{"formula": "HfTi2", "sg": "P6/mmm", "xc": "revTPSS", "cell volume V (Z = 1) [Å³]": 55.38, "volume per atom [Å³]": 18.46}